Simulation summary

CdZnHg2STe3 (No. 38), -0.8% biaxial strain parallel to (001) / Stillinger-Weber (force field) / strain-induced change in total energy 0.741 meV per atom / average in-plane stress (σxx + σyy)/2 (tensile > 0) -0.490 GPa
CsHg4I (No. 216) / DFT (r2SCAN) / CBM effective mass 0.09 m_e
Ba4Sb6O19 (No. 197) / DFT (r2SCAN) / average on-site force constant of Ba 108 N/m / average on-site force constant of Sb 573 N/m / average on-site force constant of O 219 N/m
TiMo (No. 59) / DFT (r2SCAN) / nearest-neighbour Ti–Mo distance 2.65 angstrom / dNN(Mo–Mo) 2.66 angstrom
Hf2CrN3 (Immm) / SCAN / magnetic moment 0.42 μ_B/atom
C8H24In2N2 (No. 14), lattice parameters set to C8H24Al2N2 values / HSE06+D3 / calculated band gap 5.48 eV
Cs2Ca2PAs (No. 119) / hybrid DFT (HSE06) / calculated band gap 2.32 eV
SrTe3O8 (No. 84) / DFT (r2SCAN) / electron polaron coupling constant α 2.36 / polaron binding energy for electrons 141 meV / conduction-band polaron mass 1.1 m_e / αh 3.21 / polaron binding energy Ep (holes) 192 meV